Simulation summary

With r2SCAN+SOC, we obtain for electrons in NaHg2O2I in P6222 a 600 K Seebeck coefficient when doped to 1e+18 carriers per cubic centimeter of -493 μV/K, a 600 K Seebeck coefficient when doped to 1e+19 carriers per cubic centimeter of -298 μV/K and a 600 K Seebeck coefficient when doped to 1e+20 carriers per cubic centimeter of -125 μV/K.
With r2SCAN+SOC, we obtain for electron carriers in antiperovskite Sr₃SbN (remark: The undoped crystal's own electrons and holes change the coefficient by 10 μV/K or more up to 10¹⁸ per cm³ at 600 K and up to 10¹⁹ at 900 K, and the second set's often at heavier doping and lower temperature too. Those values hang on the gap, and on giving electrons and holes the same relaxation time. r2SCAN usually makes a gap too narrow. HSE06 gives these bands a gap of 0.86 eV) a 600 K Seebeck coefficient when doped to 1e+18 carriers per cubic centimeter of -448 μV/K, a 600 K Seebeck coefficient when doped to 1e+19 carriers per cubic centimeter of -303 μV/K and a 600 K Seebeck coefficient when doped to 1e+20 carriers per cubic centimeter of -132 μV/K.
Calculations on free holes in rhombohedral SnInRh₃Se₂ in R-3m, #166 with HSE06+SOC yield a 600 K Seebeck coefficient when doped to 1e+18 carriers per cubic centimeter of -25 μV/K, a 600 K Seebeck coefficient when doped to 1e+19 carriers per cubic centimeter of -25 μV/K, a 600 K Seebeck coefficient when doped to 1e+20 carriers per cubic centimeter of -20 μV/K and a 600 K Seebeck coefficient when doped to 1e+21 carriers per cubic centimeter of 36 μV/K.
Calculations on electron carriers in monoclinic In₂Ag₂Te₃S in C2, #5 with r2SCAN+SOC (remark: The undoped crystal's own electrons and holes change the coefficient by 10 μV/K or more up to 10¹⁸ per cm³ at 900 K, and the second set's often at heavier doping and lower temperature too. Those values hang on the gap, and on giving electrons and holes the same relaxation time. r2SCAN usually makes a gap too narrow. HSE06 gives these bands a gap of 0.94 eV) yield a 600 K Seebeck coefficient when doped to 1e+18 carriers per cubic centimeter of -277 μV/K, a 600 K Seebeck coefficient when doped to 1e+19 carriers per cubic centimeter of -118 μV/K and a 600 K Seebeck coefficient when doped to 1e+20 carriers per cubic centimeter of -45 μV/K.
With r2SCAN+SOC, we obtain for free holes in monoclinic TiSrSiO₅ in C2/c, #15 a 600 K Seebeck coefficient when doped to 1e+18 carriers per cubic centimeter of 800 μV/K, a 600 K Seebeck coefficient when doped to 1e+19 carriers per cubic centimeter of 602 μV/K, a 600 K Seebeck coefficient when doped to 1e+20 carriers per cubic centimeter of 404 μV/K and a 600 K Seebeck coefficient when doped to 1e+21 carriers per cubic centimeter of 215 μV/K.
With r2SCAN+SOC, we obtain for electron carriers in hexagonal Ta₇BiO₁₉ in P-6c2, #188 (remark: The electrons are so heavy that they may hop rather than move in bands, which the calculation assumes) a 600 K Seebeck coefficient when doped to 1e+18 carriers per cubic centimeter of -709 μV/K, a 600 K Seebeck coefficient when doped to 1e+19 carriers per cubic centimeter of -510 μV/K, a 600 K Seebeck coefficient when doped to 1e+20 carriers per cubic centimeter of -313 μV/K and a 600 K Seebeck coefficient when doped to 1e+21 carriers per cubic centimeter of -124 μV/K.
With HSE06+SOC, we obtain for free holes in orthorhombic Ge₂ON₂ in Cmc2₁, #36 a 600 K Seebeck coefficient when doped to 1e+18 carriers per cubic centimeter of 751 μV/K, a 600 K Seebeck coefficient when doped to 1e+19 carriers per cubic centimeter of 553 μV/K, a 600 K Seebeck coefficient when doped to 1e+20 carriers per cubic centimeter of 357 μV/K and a 600 K Seebeck coefficient when doped to 1e+21 carriers per cubic centimeter of 177 μV/K.
With HSE06+SOC, we obtain for electron carriers in hexagonal ZnBaGe in P6₃/mmc, #194 a 600 K Seebeck coefficient when doped to 1e+18 carriers per cubic centimeter of -2 μV/K, a 600 K Seebeck coefficient when doped to 1e+20 carriers per cubic centimeter of -6 μV/K and a 600 K Seebeck coefficient when doped to 1e+21 carriers per cubic centimeter of -22 μV/K.
With r2SCAN+SOC, we obtain for electron carriers in triclinic BaBi₆O₂₀P₄ in P-1, #2 a 600 K Seebeck coefficient when doped to 1e+18 carriers per cubic centimeter of -734 μV/K, a 600 K Seebeck coefficient when doped to 1e+19 carriers per cubic centimeter of -535 μV/K, a 600 K Seebeck coefficient when doped to 1e+20 carriers per cubic centimeter of -336 μV/K and a 600 K Seebeck coefficient when doped to 1e+21 carriers per cubic centimeter of -134 μV/K.
With HSE06+SOC, we obtain for free holes in rhombohedral PtSe₂ in R-3m, #166 a 600 K Seebeck coefficient when doped to 1e+18 carriers per cubic centimeter of -41 μV/K, a 600 K Seebeck coefficient when doped to 1e+19 carriers per cubic centimeter of 344 μV/K, a 600 K Seebeck coefficient when doped to 1e+20 carriers per cubic centimeter of 192 μV/K and a 600 K Seebeck coefficient when doped to 1e+21 carriers per cubic centimeter of 55 μV/K.
Calculations on electrons in BaCa2V2O8 in R-3 with HSE06+SOC (remark: The electrons are so heavy that they may hop rather than move in bands, which the calculation assumes) yield a 600 K Seebeck coefficient when doped to 1e+18 carriers per cubic centimeter of -823 μV/K, a 600 K Seebeck coefficient when doped to 1e+19 carriers per cubic centimeter of -624 μV/K, a 600 K Seebeck coefficient when doped to 1e+20 carriers per cubic centimeter of -426 μV/K and a 600 K Seebeck coefficient when doped to 1e+21 carriers per cubic centimeter of -227 μV/K.
Calculations on free holes in trigonal Cd₃Te₂S in P3m1, #156 with HSE06+SOC yield a 600 K Seebeck coefficient when doped to 1e+18 carriers per cubic centimeter of 481 μV/K, a 600 K Seebeck coefficient when doped to 1e+19 carriers per cubic centimeter of 286 μV/K, a 600 K Seebeck coefficient when doped to 1e+20 carriers per cubic centimeter of 110 μV/K and a 600 K Seebeck coefficient when doped to 1e+21 carriers per cubic centimeter of 61 μV/K.